First-principles data

Q: What does HSE06+D3 give for C₁₀H₉N₃ (P1̄, no. 2)?
A: The longest distance from N to its first shell of neighbours is 1.451 Å.